Simulation summary

According to HSE06 with spin–orbit coupling, the junction between In<sub>0.0625</sub>Ga<sub>0.9375</sub>As<sub>0.625</sub>Sb<sub>0.375</sub> and GaAs grown on AlAs<sub>0.875</sub>Sb<sub>0.125</sub>(001) has a CBO (GaAs − In<sub>0.0625</sub>Ga<sub>0.9375</sub>As<sub>0.625</sub>Sb<sub>0.375</sub>) of -0.064 eV, a VBO (In<sub>0.0625</sub>Ga<sub>0.9375</sub>As<sub>0.625</sub>Sb<sub>0.375</sub> − GaAs) of 0.435 eV, a computed band gap of In<sub>0.0625</sub>Ga<sub>0.9375</sub>As<sub>0.625</sub>Sb<sub>0.375</sub> of 0.742 eV and a computed band gap of GaAs of 1.112 eV.
At the r2SCAN+U level, CaNi<sub>3</sub>(CO<sub>3</sub>)<sub>4</sub> [R32] shows an rms thermal displacement of O atoms parallel to c at 298 K of 0.123 Å and an O RMS displacement ⊥ c at 298 K of 0.094 Å.
According to r2SCAN, the Fe-Co-Ni compound FeCo<sub>2</sub>Ni [P4/mmm] has a ⟨q<sub>Bader</sub>⟩(Fe) of 0.37 e, a ⟨q<sub>Bader</sub>⟩(Co) of -0.03 e and a ⟨q<sub>Bader</sub>⟩(Ni) of -0.31 e.
According to r2SCAN+rVV10, ordered Ba<sub>3</sub>As<sub>0.5</sub>P<sub>1.5</sub> [R3] has a ferroelectric switching barrier (upper bound) of 90.6 meV atom⁻¹, a polar double-well depth (upper bound) of 90.6 meV atom⁻¹, an intrinsic coercive field E<sub>c</sub> (upper bound) of 13.8 MV/cm and an E<sub>nonpolar</sub> − E<sub>polar</sub> of 90.6 meV atom⁻¹.